## In3NpCl7 (Cm)
r2SCAN+rVV10 results
Np magnetic moment: 2.90 Bohr magnetons

## Ge1 La3 P1 Te2 Y1 (No. 6)
PET-OMat-S (machine-learned potential) results
formation energy per atom: -1.5 eV/atom

## PdPtGe (P-62m)
DFT (r2SCAN) results
cell volume per atom: 15 Å³/atom

## cubic YB12(111)/cubic NiAl(111) interface
r2SCAN+rVV10 results
closest atomic contact across the interface: 1.90 Å

## La3 P1 Sb1 (No. 62)
r2SCAN+rVV10 results
DOS at E_F with SOC: 0.51 per eV per atom

## manganese sulfate (MnSO4) (No. 216)
r2SCAN+U results
maximum sphere-projected spin moment: 4.10 Bohr magnetons
measured: MnSO4 (CrVO4 type): ordered moment = 4.8 μB (for Mn, neutron diffraction)

## Ba4 Se3 (No. 12), lattice parameters set to Sr4Se3 values
rev-vdW-DF2 results
mean density of states in a window of roughly ±0.2 eV centred on E_F: 0.542 states/eV per atom

## Pd2 Sn1 Sr1 (No. 62)
DFT (r2SCAN) results
imaginary part of the dielectric constant due to interband transitions at 0.5 eV: 57
imaginary part of the dielectric constant due to interband transitions at 0.75 eV: 27
imaginary part of the dielectric constant due to interband transitions at 1 eV: 19
imaginary part of the dielectric constant due to interband transitions at 1.25 eV: 16
imaginary part of the dielectric constant due to interband transitions at 1.5 eV: 14
imaginary part of the dielectric constant due to interband transitions at 2 eV: 18

## Cd2 In1 Li1 Se4 (No. 8)
r2SCAN+rVV10 shifted to the HSE06 gap results
refractive index in the long-wavelength limit: 2.41
clamped-ion dielectric permittivity ε(∞): 5.79
589 nm refractive index: 2.61
long-wavelength refractive-index anisotropy: 0.042
589 nm birefringence: 0.103
direct optical absorption onset E_onset at 1 μm⁻¹: 1.79 eV

## orthorhombic Ag2SO4(001)/palmierite-type Ba3V2O8(0001) interface
r2SCAN+rVV10 results
interfacial work of separation: 0.483 J m-2
closest atomic contact across the interface: 2.82 Å
dipole-induced potential shift at the interface: 1.13 eV

## C2 Hf1 N1 Ti2 (No. 156)
DFT (PBEsol) results
min. optical phonon freq. at Γ (imag. as negative): 143.7 cm⁻¹
ρ_ph(300 K) in the ab plane: 10.87 μΩ cm
300 K lattice-scattering resistivity along c: 16.81 μΩ cm
electron-phonon coupling strength λ: 0.297
electronic mean free path ℓ at 300 K: 11.69 nm

## C3 Mo2 W1 (No. 8)
DFT (PBEsol) results
mean density of states in a window of roughly ±0.2 eV centred on E_F: 0.195 states/eV per atom
G_VRH: 270.2 GPa
Young's modulus E in the Hill approximation: 656.9 GPa
free-carrier plasma energy averaged over all directions: 3.946 eV
orientationally averaged ρλ figure of merit: 18.30 10⁻¹⁶ Ω m²
Poisson's ratio (Voigt–Reuss–Hill average): 0.216

## NaIrF6 (R-3m)
SevenNet-0 (machine-learned potential) results
formation energy per atom: -1.8 eV/atom

## Mn1 Pt6 Rh5 (No. 71)
DFT (r2SCAN) results
mean Bader basin volume V_Bader of Mn: 9.5 Å^3
mean Bader basin volume V_Bader of Rh: 13.7 Å^3
mean Bader basin volume V_Bader of Pt: 16.1 Å^3

## HfTiO4 (P21/m)
HSE06+BSE results
E_b (lowest direct exciton): 0.585 eV
lowest dipole-allowed exciton energy: 3.928 eV
refractive index at 589 nm including excitonic effects: 2.450
measured: HfTiO4 (orthorhombic, Pbcn): refractive index = 2.08 (film, at 550 nm, as deposited, XPS Hf:Ti 0.48:0.52)

## Li2CaIrCl8 (P-1)
r2SCAN+rVV10 results
hole mass 3° off the bc-plane normal: 7.7 m₀
effective hole mass along a direction tilted 5° from the normal to the a–b plane: 14 m₀
m_h* (5° from b): 43 m₀